DFT results

Al5GaSb6 (P31m) / HSE06 with spin-orbit coupling / theoretical E_gap 1.08 eV
Ca5Ir3O12 (P-62m), Sn(Ir), 1 of 6 replaced / r2SCAN meta-GGA / substitution energy E_sub -2.41 eV